Formula; Space group; Method; Result
YbCd6; I23; HSE; "volume of the unit cell 3941 Å³; number of atoms in the cell 168"
TiTaGaC; P6₃mc, No. 186; r²SCAN; cell volume (8 atoms) 111.0 Å³
B82-Zr₂Al; -; r²SCAN; volume of the conventional unit cell (Z = 2) 123.4 Å³
Cu2CoSiS4; I-42m; MACE-MPA-0 (machine-learned potential); "unit-cell volume 283.4 Å³; number of atoms in the cell 16; volume per atom 17.71 Å³"
SrNiBr₆; R3̄m, No. 166; SCAN; "cell volume (hexagonal axes) 710.5 Å³; number of formula units Z 3; volume per atom 29.60 Å³"
Ta₂RuPt; I4/mmm, No. 139; BLYP; "unit cell volume 134.4 Å³; number of formula units Z 2"
Y₂RuNiZn; Imm2, No. 44; r2SCAN+rVV10; "unit cell volume 188.5 Å³; number of atoms in the cell 10"
PbFe₃(PO₄)(SO₄)(OH)₆; R3m, No. 160; r2SCAN+U; unit cell volume (hexagonal axes, Z = 3) 777.7 Å³
GeSi₄C₅; I4̄m2, No. 119; PET-MAD-S 1.6+D3(BJ) (machine-learned potential); "cell volume V 210.9 Å³; number of formula units Z 2"
LiLaTi₂O₆; I4̄2m, No. 121; MACE-MPA-0 (machine-learned potential); "unit-cell volume 231.8 Å³; number of atoms in the cell 20; volume per atom 11.59 Å³"
LiAgF₃; R3c, No. 161; GGA-PBE; unit cell volume (hexagonal axes, Z = 6) 396.2 Å³
NiAs-type IrSn; -; PET-OMAD-S (machine-learned potential); "cell volume 76.64 Å³; number of atoms in the cell 4"
YTl₃; P6₃/mmc, No. 194; r²SCAN; unit cell volume (8 atoms) 213.6 Å³
Zn3In2N4; I-4; r²SCAN; "cell volume V 257.6 Å³; number of formula units Z 2"
Heusler Co₂MnSn; -; r²SCAN; "unit cell volume (16 atoms) 210.9 Å³; volume per atom 13.18 Å³"
YMnSi; Pnma, No. 62; r²SCAN; unit-cell volume (Z = 4) 230.3 Å³